First-principles data

compound & space group & case & theory & remark & result & measured \\
\hline
Ni8As2P & C2/m & - & PBEsol+DMFT & - & electronic heat capacity coefficient γ 14.30 mJ/(mol K²) & - \\
Hf6NiAs2 & P-62m & - & r2SCAN meta-GGA & - & energy above hull 0.0 meV/atom; cohesive energy 6.14 eV/atom; states at Fermi level 0.58 per eV per atom; unenhanced Sommerfeld coefficient 12.24 mJ/(mol K²); density 12.62 g/cm³; formation energy with spin-orbit coupling -0.744 eV/atom & - \\
tetragonal La2Cu4Ga3Si & P-4m2 & - & r2SCAN meta-GGA & - & energy above hull 50 meV/atom; cohesive energy 4.14 eV/atom; states at Fermi level 0.48 per eV per atom; unenhanced Sommerfeld coefficient 11.3 mJ/(mol K²); density 7.09 g/cm³ & - \\
amorphous In50Ga31W19 oxide & - & - & r2SCAN+rVV10 & a learned potential made the glass & vibrational entropy at 300 K 2.57 k_B per atom; zero-point energy 67.4 meV/atom & - \\
tetragonal BiSeO & I4/mmm & - & PET-OMAD-S (machine-learned potential) & - & lowest optical phonon at the zone centre (negative if imaginary) 54.03 cm⁻¹; mean linear thermal expansion coefficient at 300 K 14.88 10⁻⁶/K; thermal expansion coefficient across the c axis at 300 K 14.98 10⁻⁶/K; thermal expansion coefficient along the c axis at 300 K 14.70 10⁻⁶/K; mean Grüneisen parameter at 300 K 1.699; heat capacity at constant pressure at 300 K 70.44 J/(mol K) & - \\
amorphous Sb30Se41S29 & - & - & r2SCAN+rVV10 & a learned potential made the glass & vibrational entropy at 300 K 4.93 k_B per atom; zero-point energy 27.3 meV/atom & - \\
amorphous Si67B21H12 (2.285 g/cm3) & - & - & r2SCAN+rVV10 & a learned potential made the glass & vibrational entropy at 300 K 1.98 k_B per atom; zero-point energy 90.6 meV/atom & - \\
ZrTi2 & C2/m & temperature: 300 & PET-MAD, anharmonic (SCPH), at 300 K, on a structure that the potential relaxed and DFT didn't & - & volume at 300 K by SCPH in a learned potential 19.64 Å³ per atom; vibrational entropy at 300 K by SCPH in a learned potential 106.8 J/(mol K) & - \\
tetragonal Gd2CuO4 & I4/mmm & at a pressure of 8 GPa & PBEsol+DMFT & - & electronic heat capacity coefficient γ 3.248 mJ/(mol K²) & - \\
orthorhombic Ba6Au3F & Cmc2_1 & - & r2SCAN meta-GGA & - & energy above hull 33 meV/atom; cohesive energy 3.43 eV/atom; states at Fermi level 0.95 per eV per atom; unenhanced Sommerfeld coefficient 22.5 mJ/(mol K²); density 6.00 g/cm³; formation energy with spin-orbit coupling -1.098 eV/atom & - \\
orthorhombic Hf2VCN2 & Imm2 & lattice fixed to that of Hf2TiCN2 & PBEsol+DMFT & - & electronic heat capacity coefficient γ 15.138 mJ/(mol K²) & - \\
rhombohedral BaSrNI & R-3m & - & r2SCAN+rVV10 & - & isochoric heat capacity (50 K) 44.4 J/(mol K); isochoric heat capacity (100 K) 72.4 J/(mol K); isochoric heat capacity (200 K) 90.0 J/(mol K); isochoric heat capacity (298 K) 94.8 J/(mol K); isochoric heat capacity (600 K) 98.4 J/(mol K); isochoric heat capacity (1000 K) 99.2 J/(mol K) & - \\
orthorhombic Sb & Cmce & - & r2SCAN+rVV10 & - & energy above hull 39 meV/atom; cohesive energy 2.76 eV/atom; states at Fermi level 0.09 per eV per atom; unenhanced Sommerfeld coefficient 0.20 mJ/(mol K²); density 6.33 g/cm³; formation energy with spin-orbit coupling 0.040 eV/atom & Sb (R-3m): cohesive energy 262 kJ/mol (atomisation energy), Sommerfeld coefficient 0.11 mJ/(mol K²) (low-temperature heat capacity), density 6.69 g/cm³ (300 K); Sb (amorphous, IV explosive): formation enthalpy 2.54 kcal/mol, or 0.11 eV/atom (298 K) \\
monoclinic TiZrV2Se8 & P2/m & at a pressure of 1 GPa & PBEsol+DMFT & - & electronic heat capacity coefficient γ 45.12 mJ/(mol K²) & - \\
CsCl-type ScPd & - & - & DFT (PBEsol) & - & mean linear thermal expansion coefficient at 300 K 13.44 10⁻⁶/K; mean Grüneisen parameter at 300 K 2.161; heat capacity at constant pressure at 300 K 50.04 J/(mol K); entropy at 298.15 K 79.92 J/(mol K) & - \\
orthorhombic GaAl3P3As & Pmm2 & - & DFT (PBEsol) & - & lowest optical phonon at the zone centre (negative if imaginary) 81.85 cm⁻¹; mean linear thermal expansion coefficient at 300 K 3.499 10⁻⁶/K; mean Grüneisen parameter at 300 K 0.514; heat capacity at constant pressure at 300 K 170.72 J/(mol K); entropy at 298.15 K 193.76 J/(mol K) & - \\
tetragonal MgPd2CuH & P4/mmm & - & r2SCAN meta-GGA & - & energy above hull 0.0 meV/atom; cohesive energy 3.61 eV/atom; states at Fermi level 0.14 per eV per atom; unenhanced Sommerfeld coefficient 1.65 mJ/(mol K²); density 8.41 g/cm³ & - \\
monoclinic Zr2PdSi2 & C2/m & - & PBEsol+DMFT & - & electronic heat capacity coefficient γ 5.360 mJ/(mol K²) & - \\
cubic Ni7Cu & Fm-3m & lattice fixed to that of Pd7Cu & PBEsol+DMFT & - & electronic heat capacity coefficient γ 454.80 mJ/(mol K²) & - \\
CoZn5 & Cmmm & - & r2SCAN meta-GGA & - & energy above hull 64 meV/atom; cohesive energy 2.02 eV/atom; states at Fermi level 0.28 per eV per atom; unenhanced Sommerfeld coefficient 3.90 mJ/(mol K²); density 8.15 g/cm³ & - \\
tetragonal HfNi8 & I4/mmm & - & PBEsol+DMFT & - & electronic heat capacity coefficient γ 66.978 mJ/(mol K²) & - \\
Pd14PtIn & Amm2 & - & r2SCAN meta-GGA & - & energy above hull 26 meV/atom; cohesive energy 4.20 eV/atom; states at Fermi level 1.28 per eV per atom; unenhanced Sommerfeld coefficient 48.2 mJ/(mol K²); density 12.26 g/cm³; formation energy with spin-orbit coupling -0.111 eV/atom & - \\
9R-BaMnO3 & - & - & r2SCAN, quasi-harmonic to first order, at constant pressure, with the electrons' part, if any & - & heat capacity at constant pressure at 300 K by r2SCAN 99.5 J/(mol K) & - \\
orthorhombic La2YSc & Pmmm & - & r2SCAN meta-GGA & - & energy above hull 64 meV/atom; cohesive energy 3.94 eV/atom; states at Fermi level 0.99 per eV per atom; unenhanced Sommerfeld coefficient 9.36 mJ/(mol K²); density 5.19 g/cm³ & - \\